First-principles data

Task: estimate the DFT (r2SCAN) result for LaMg2Ni9 [R-3m].
Answer: rms displacement of La along c at 298 K 0.083 Å, √⟨u_⊥c²⟩ of La at 298 K 0.078 Å, rms displacement of Mg along c at 298 K 0.087 Å, √⟨u_⊥c²⟩ of Mg at 298 K 0.090 Å, rms displacement of Ni along c at 298 K 0.073 Å and √⟨u_⊥c²⟩ of Ni at 298 K 0.081 Å

Q: What does hybrid DFT (HSE06) give for Al vacancy in Mg3Al2Si3O12 [Ia-3d]?
A: The (−1/−3) charge transition level above the VBM is 1.97 eV and the (−1/−3) charge transition level below the CBM is 5.08 eV.

Task: estimate the r2SCAN+rVV10 with HSE06 band edges result for Zn(N3)2 [P2_1/c].
Answer: p-type Fermi-level pinning energy relative to the valence band maximum 2.98 eV and EC − EF at the n-type dopability limit 1.77 eV

Q: What does DFT (r2SCAN) give for BaNi2Si2 [Cmcm]?
A: The bulk modulus B is 69 GPa.